r²SCAN predicts that Zr₂TiBi₃ (P6₃/mmc, hexagonal) has a unit cell volume (12 atoms) of 313.8 Å³.
r2SCAN+D4 gives MoO₃ (P2₁/c, monoclinic) a volume of the conventional unit cell of 205.8 Å³ and a number of formula units Z of 4.
PET-OMat-S (machine-learned potential) gives Mg₂AgAu₄ (I4/mmm, tetragonal) a cell volume of 270.5 Å³ and a number of atoms in the cell of 14.
MACE-MPA-0 (machine-learned potential) predicts that MoPd2NiGe2 (P-4m2) has a unit cell volume of 90.22 Å³ and a number of formula units Z of 1.
SG4 predicts that Ni₃InSnSe₂ (R3̄m, rhombohedral) has a cell volume (hexagonal axes, Z = 3) of 344.6 Å³.
GGA-PBEsol predicts that VPd₂Ag (Cmmm, orthorhombic) has a volume of the conventional unit cell (8 atoms) of 116.8 Å³.
PBE+U predicts that Cr₄Co₃AgO₁₂ (Im3̄, cubic) has a cell volume V of 404.0 Å³, a number of formula units Z of 2 and a volume per atom of 10.10 Å³.
r²SCAN gives Ga₂AlP₂Sb (Imm2, orthorhombic) a conventional cell volume of 275.4 Å³ and a number of atoms in the cell of 12.
PET-OMat-S (machine-learned potential) predicts that CuNb2Sb3 (P-4m2) has a cell volume (Z = 1) of 120.9 Å³ and a volume per atom of 20.14 Å³.
r²SCAN gives Y5Ni2Rh3 (R-3m) a unit cell volume (hexagonal axes, Z = 3) of 591.6 Å³.
GGA-PBE gives Mo2Co (Fm-3m) a unit-cell volume of 188.0 Å³ and a number of atoms in the cell of 12.
r²SCAN predicts that KNaTl₂I₄ (P2/m, monoclinic) has a volume of the conventional unit cell of 333.6 Å³ and a number of formula units Z of 1.
GGA-PBEsol predicts that HgCdSeTe (Pmm2, orthorhombic) has a unit cell volume of 125.8 Å³, a number of formula units Z of 1 and a volume per atom of 31.46 Å³.
r²SCAN gives Nb₂Pt₃Sn₂Sb (Imm2, orthorhombic) a volume of the unit cell of 360.2 Å³ and a number of formula units Z of 2.
r²SCAN gives MnFe₃ (Imm2, orthorhombic) a volume of the unit cell of 102.7 Å³ and a number of formula units Z of 2.
r²SCAN gives Sr₃Ni₂Ga₃ (Cmcm, orthorhombic) a conventional cell volume of 755.5 Å³ and a number of formula units Z of 4.
revPBE predicts that PbSnO₃ (R32, rhombohedral) has a cell volume V (hexagonal axes, 30 atoms) of 481.1 Å³ and a volume per atom of 16.04 Å³.
r2SCAN+rVV10 gives SrGa₂BiAs (R3̄m, rhombohedral) a unit cell volume (hexagonal axes) of 828.6 Å³ and a number of formula units Z of 6.
r²SCAN gives Ti₂Rh₆B (Fm3̄m, cubic) a conventional cell volume (Z = 4) of 481.0 Å³.
r2SCAN+rVV10 gives antiperovskite Sr3SbN (Pm-3m) a unit cell volume (5 atoms) of 137.6 Å³.
PET-MAD-S 1.6 (machine-learned potential) predicts that Ga7PAs6 (R3m) has a unit cell volume (hexagonal axes) of 942.0 Å³ and a number of formula units Z of 3.
OFR2 predicts that Cu3Au-type PdCu₃ has a unit cell volume (Z = 1) of 48.72 Å³.
GGA-PBE predicts that Cd₂ZnTe₃ (Imm2, orthorhombic) has a cell volume of 409.0 Å³, a number of atoms in the cell of 12 and a volume per atom of 34.09 Å³.
MACE-MPA-0+D3(BJ) (machine-learned potential) predicts that LuScGe₂O₇ (C2, monoclinic) has a conventional cell volume (Z = 2) of 285.9 Å³.
GGA-PBEsol gives Pt3Pd2 (C2/m) a conventional cell volume of 147.8 Å³ and a number of formula units Z of 2.
r²SCAN predicts that MoBe₂C₂ (P6₃/mmc, hexagonal) has a cell volume (Z = 2) of 80.70 Å³.
GGA-PBEsol gives CaMg₃Hf₄Co₆ (Pm, monoclinic) a cell volume (14 atoms) of 225.6 Å³.
r²SCAN predicts that trigonal kalsilite (KAlSiO₄) has a volume of the unit cell of 201.3 Å³ and a number of atoms in the cell of 14.
GGA-PBE gives Ba₂TiNbO₆ (P4/mmm, tetragonal) a conventional cell volume of 136.3 Å³, a number of atoms in the cell of 10 and a volume per atom of 13.63 Å³.
r2SCAN+rVV10 gives Lu₂Ir₂Si (Immm, orthorhombic) a unit cell volume (Z = 2) of 185.1 Å³.
HSE06 gives Na₂LiRhCl₆ (R3, rhombohedral) a unit cell volume (hexagonal axes, Z = 3) of 727.8 Å³.
r2SCAN+rVV10 gives Ta₃Te₂ (I4/mmm, tetragonal) a volume of the unit cell (10 atoms) of 223.4 Å³.